Simulation summary

r2SCAN+rVV10 gives RuIrSe₄ in P2₁/c, no. 14 a volume of the conventional unit cell of 213.8 Å³ and a number of formula units Z of 2.
GFN1-xTB (tight binding) predicts that germanium-I has a cell volume of 195.1 Å³, a number of atoms in the cell of 8 and a volume per atom of 24.39 Å³.